La2PtZn2 (C2/m); DFT-r2SCAN; N_5d(E<sub>F</sub>) of La in states/(eV·La atom) 1.26; N_4f(E<sub>F</sub>) of La in states/(eV·La atom) 0.14; N_5d(E<sub>F</sub>) of Pt in states/(eV·Pt atom) 0.16; N_3d(E<sub>F</sub>) of Zn in states/(eV·Zn atom) 0.010
monoclinic Cr<sub>4</sub>Bi<sub>3</sub>GdO<sub>12</sub> (Pm); r²SCAN+U; ΔE<sub>f</sub> -2.18 eV/atom
monoclinic Ge<sub>2</sub>TeS (P2<sub>1</sub>/m); r²SCAN with spin–orbit coupling (remark: The undoped crystal's own electrons and holes change the coefficient by 10 μV/K or more up to 10¹⁸ per cm³ at 600 K and up to 10¹⁹ at 900 K, and the second set's often at heavier doping and lower temperature too. Those values hang on the gap, and on giving electrons and holes the same relaxation time. r2SCAN usually makes a gap too narrow. HSE06 gives these bands a gap of 0.83 eV); electrical conductivity per relaxation time σ/τ of the undoped material in its most conductive direction at 300 K 5.7e-05 ×10¹⁸ per Ω m s; electrical conductivity per relaxation time σ/τ of the undoped material in its most conductive direction at 600 K 0.056 ×10¹⁸ per Ω m s; electrical conductivity per relaxation time σ/τ of the undoped material in its most conductive direction at 900 K 0.88 ×10¹⁸ per Ω m s; undoped σ/τ along the second-best conducting axis at 300 K 2.3e-05 ×10¹⁸ per Ω m s; undoped σ/τ along the second-best conducting axis at 600 K 0.018 ×10¹⁸ per Ω m s; undoped σ/τ along the second-best conducting axis at 900 K 0.25 ×10¹⁸ per Ω m s
MnGa2Se4 (I-42m); r²SCAN with spin–orbit coupling; MAE/V -0.16 MJ/m³; MAE -0.18 meV per magnetic atom
LaZr2Zn9 (R-3m); DFT-r2SCAN; N_5d(E<sub>F</sub>) of La in states/(eV·La atom) 0.76; N_4f(E<sub>F</sub>) of La in states/(eV·La atom) 0.095; N_4d(E<sub>F</sub>) of Zr in states/(eV·Zr atom) 1.11; N_3d(E<sub>F</sub>) of Zn in states/(eV·Zn atom) 0.011
CsCuScCl5 (C2/c); r²SCAN+rVV10 shifted to the HSE06 gap; principal refractive index at 589 nm (axis inclined 27° to c) 1.84; index of refraction at 589 nm along a principal axis tilted 48° from a 1.93; index of refraction along b at a wavelength of 589 nm 1.96
tetragonal B<sub>2</sub>NP (P-4m2), +3% (110) biaxial strain, out-of-plane dimension fixed; GFN1-xTB (tight binding); wavenumber of the lowest-lying optical phonon at the Brillouin zone centre (negative if imaginary) 229.6 cm-1
CsNaTe (P4/nmm), Te vacancy; r²SCAN+rVV10 with HSE06 band edges (remark: further charges may be stable); free-to-bound emission linewidth at 300 K (electron capture in charge state +2) 0.37 eV
Mg4Pt2AgAu (R-3m); DFT-r2SCAN (remark: metallic, and in good metals electrons carry most of the heat); Pugh ratio (K/G) 3.10; longitudinal elastic wave velocity (v<sub>l</sub>) 3.90 km s⁻¹; v<sub>t</sub> 1.85 km s⁻¹; mean sound velocity v<sub>m</sub> 2.08 km s⁻¹; Debye temperature (Θ<sub>D</sub>) 244 K; minimum lattice thermal conductivity κ<sub>min</sub> 0.65 W/mK
hexagonal SnCo<sub>3</sub>Sc<sub>2</sub> (P6<sub>3</sub>/mmc); DFT-r2SCAN; net magnetization 0.44 T; spin polarization at E<sub>F</sub> 0.0 %
Mg4Au3Ge (P4/mmm); DFT-r2SCAN; crystal density 8.83 g cm⁻³; formation energy ΔE<sub>cp</sub> relative to the most competing phases 58 meV per atom; cohesive energy 3.09 eV/atom; DOS at the Fermi level 0.28 per eV per atom
trigonal germanium(II) sulfide (P3m1), at a temperature of 300 K; r²SCAN+rVV10; phonon frequency below which 50% of the heat is carried for a grain size of 100 nm 72 cm-1; phonon frequency below which 90% of the heat is carried for a grain size of 100 nm 114 cm-1
Si-terminated Mo<sub>5</sub>Si<sub>3</sub> (110) with a Bi (0001) overlayer; r²SCAN+rVV10; work of separation W<sub>sep</sub> 0.80 J/m^2; wetting angle 0 °; film–substrate separation 2.16 Å
Bi2S2Se (R-3m), +1.6% uniaxial strain along [1-100]; PET-OMat-S+D3(BJ) (machine-learned potential); wavenumber of the lowest-lying optical phonon at the Brillouin zone centre (negative if imaginary) 40.81 cm-1
orthorhombic AuLaBaSi<sub>3</sub> (Fmmm); DFT-r2SCAN; unscreened Drude plasma energy 2.50 eV; lowest bare plasma energy over all polarisations 1.96 eV; lowest plasmon energy ħω_pl 12.37 eV; solar absorptance of an opaque sample 54 %; T<sub>vis</sub> of a 10 nm film 26 %; energy width ΔE of the hyperbolic window 0.00 eV
ScAu2In (P4/mmm); DFT-r2SCAN; DOS at the Fermi level 0.38 per eV per atom
Na<sub>3</sub>Sb (0001) [P6<sub>3</sub>/mmc] deposited on La<sub>2</sub>O<sub>2</sub>S (0001) [P-3m1]; r²SCAN+rVV10 with HSE06 band edges; valence-band offset (film minus the substrate) 2.30 eV; conduction-band offset (film minus the substrate) -0.90 eV
monoclinic AmK<sub>2</sub>Cl<sub>8</sub> (C2/m); r²SCAN+rVV10; magnetic moment at the Am site 5.11 Bohr magnetons
LuF3 (Pm-3m); DFT-r2SCAN; E<sub>hull</sub> 79 meV per atom; cohesive energy 6.05 eV/atom; crystal density 4.96 g cm⁻³; vs experiment: LuF3 (Pnma): density 8.44 g/cm³
tetragonal GaZn<sub>2</sub>CuTe<sub>4</sub> (I-42m), biaxially strained by -1.6% in the (100) plane; DFT-r2SCAN; wavenumber of the lowest-lying optical phonon at the Brillouin zone centre (negative if imaginary) 57.03 cm-1
C8H20N6NiS2 (P-1); r²SCAN+rVV10; elastic constant C<sub>44</sub> 2.7 GPa; elastic constant C<sub>55</sub> 15.5 GPa; elastic constant C<sub>66</sub> 7.5 GPa; elastic constant C<sub>14</sub> -1.7 GPa; elastic constant C<sub>15</sub> 2.7 GPa; elastic constant C<sub>16</sub> -0.8 GPa
C-type yttrium sesquioxide, Hf–F defect pair (Hf<sub>Y</sub>–F<sub>O</sub>); DFT-HSE06; transition level (2+/0) above E<sub>v</sub> 4.65 eV; transition level (2+/0) below E<sub>c</sub> 1.01 eV; acceptor level (0/-) above E<sub>v</sub> 5.37 eV; acceptor level (0/-) below E<sub>c</sub> 0.29 eV; double acceptor level (-/2-) above E<sub>v</sub> 5.56 eV; double acceptor level (-/2-) below E<sub>c</sub> 0.10 eV
rhombohedral Be<sub>2</sub>BO<sub>3</sub>F (R-3c); DFT-r2SCAN; ΔE<sub>f</sub> -3.01 eV/atom
Y2MgAl4TiO12 (Pm); DFT-r2SCAN; ΔE<sub>f</sub> -3.38 eV/atom